| Crystal | Space group | System | Method | Result |
|---|---|---|---|---|
| RhCuSiS₄ | No. 74 | at 600 kelvin | DFT-r2SCAN | lattice thermal conductivity (κl) along [100] 6.6 W/m·K; lattice contribution to the b-axis thermal conductivity 6.3 W/m·K; lattice part of the thermal conductivity along c 6.5 W/m·K |
| Al₂Sr₂SiO₇ | No. 4 | at 600 kelvin | DFT-r2SCAN | lattice thermal conductivity (κl) along [100] 1.7 W/m·K; lattice contribution to the b-axis thermal conductivity 2.7 W/m·K; lattice part of the thermal conductivity along c 2.5 W/m·K |
| Ni₃Mg₂O₈ | No. 12 | at 300 kelvin | r²SCAN+U | lattice thermal conductivity (κl) along [100] 18 W/m·K; lattice contribution to the b-axis thermal conductivity 29 W/m·K; lattice part of the thermal conductivity along c 30 W/m·K |
| ZrMgO₃ | No. 148 | at 600 kelvin | DFT-r2SCAN | lattice thermal conductivity (kL) 4.3 W/m·K; isotopically pure κph 4.3 W/m·K; lattice thermal conductivity of a polycrystal with 100 nm grains 3.3 W/m·K; thermal diffusivity of the lattice 1.3 mm²/s; constant-volume heat capacity 3.31 MJ/(m³ K); heat-capacity-weighted anharmonic linewidth-to-frequency ratio in percent 4.4 |